DFT results

film of hexagonal WN (101̄2) on tetragonal SrO₂ (001) by r²SCAN+rVV10 -> minimum interfacial distance 1.77 Å
C5 Nb6 O1 (No. 12) by DFT (r2SCAN) -> lightness in the CIE L*a*b* color space 81, colour parameter a* -1, b* 14, CIELAB chroma C* 14
Al1 In2 N3 (No. 156), (0001) in-plane biaxial strain of -1% by DFT (PBEsol) -> elastic strain energy 2.779 meV/atom, average in-plane normal stress (+ tensile, − compressive) -3.105 GPa
Rh1 Ru5 V2 (No. 139) by DFT (r2SCAN) (remark: metallic, and in good metals electrons carry most of the heat) -> ratio of bulk to shear moduli (K/G) 2.04, longitudinal wave velocity 6.70 km/s, vt 3.65 km/s, average sound velocity 4.07 km/s, Debye temperature θD 510 K, minimum lattice contribution to the thermal conductivity 1.4 W/m·K
Ba2 Ir2 K1 Li1 O9 (No. 194) by hybrid DFT (HSE06) -> calculated bandgap 2.16 eV
Al2 Ga1 Ge2 Pd1 Sc3 (No. 38) by DFT (r2SCAN) -> stiffness coefficient c44 43.1 GPa, stiffness coefficient c55 85.9 GPa, stiffness coefficient c66 88.6 GPa
Be15 Cu2 Hf2 (No. 166) by DFT (r2SCAN) -> 5d-projected electron count per Hf site in the occupied bands 2.9, occupied Hf 5d band center relative to the Fermi level -2.17 eV, 3d-projected electron count per Cu site in the occupied bands 9.6, occupied Cu 3d band center relative to the Fermi level -3.93 eV
Fe2 Ra1 S4 (No. 87) by r²SCAN shifted to the HSE06 gap -> calculated blueshift of the absorption onset from the bandgap 0.30 eV, energy at which direct absorption first reaches 10 per micrometre 2.71 eV, linear absorption coefficient (direct transitions, 589 nm) 0.00 per μm, ideal solar cell efficiency for a 0.5 μm thick absorber with direct absorption only 7.7 %
B5 Be6 Fr1 Na2 O15 (No. 5) by DFT (r2SCAN) -> electron effective mass for density of states calculations 0.53 m0, conduction band effective density of states Nc at 300 K 9.7e+18 cm^-3, energy difference between the first and second conduction bands 1.14 eV, hole eff. mass 12 m0, hole density-of-states effective mass 10 m0, valence band effective density of states Nv at 300 K 8e+20 cm^-3
Pb2CeMnO6 (C2/m) by r²SCAN+U -> lead electric field gradient (Vzz) 4.88 ×10²¹ V/m², EFG asymmetry parameter η at the Pb site 0.80, manganese electric field gradient (Vzz) -1.05 ×10²¹ V/m², EFG asymmetry parameter η at the Mn site 0.09, magnitude of e²qQ/h at the Mn site 8.40 MHz, highest-frequency Mn NQR line 2.52 MHz
Sc3MoN4 (I-43m), temperature: 300, grain: 50 by hybrid DFT (HSE06) -> Γ_4ph/Γ_total of heat-carrying modes (300 K, BTE, HSE06) 1.4 %, phonon mean free path at 50% cumulative lattice thermal conductivity at 300 K (BTE, HSE06) 61.9 nm
O4 Sn1 Sr2 (1 1 0) (No. 64), terminated by O over O and Sr by DFT (r2SCAN) -> specific surface energy 1.36 J/m2
Ag4 Al3 (No. 160), neutral vacancy on the Ag sublattice (site 4 of 4), cell size N_atoms = 28 by DFT (r2SCAN) -> average displacement of first-nearest-neighbor atoms away from the defect site -0.027 Å, maximum host-atom displacement Δr_max 0.063 Å
ordered Sn₀.₅Si₂.₅N₄ (No. 6), shear strain of +2.25% between the [010] and [001] directions by DFT (r2SCAN) -> electron band mass 0.53 m0
F4 Na2 O1 V1 (No. 15), calculated at 300 K by r²SCAN+U -> lattice thermal conductivity (kL) 1.2 W/m·K, isotope-pure lattice thermal conductivity (LTC) 1.2 W/m·K, phonon thermal conductivity for a grain size of 100 nm 1.2 W/m·K, lattice thermal diffusivity (D_lat) 0.46 mm²/s, constant-volume volumetric heat capacity ρc_v 2.67 MJ/(m³ K), heat-capacity-weighted anharmonic phonon linewidth as a percentage of frequency 7.1
thortveitite (Sc₂Si₂O₇), (001) in-plane biaxial strain of -2.4% by DFT (PBEsol) -> static dielectric constant 10.7